With r²SCAN, we obtain for monoclinic Pr₁₅SbI₁₆O₈₀ [C2] (remark: 4f moments left out) a magnetic moment of 0.00 μB/formula unit.
With r²SCAN, we obtain for celestine (strontium sulphate) [Pnma] a net magnetic moment of 0.00 μB per formula unit.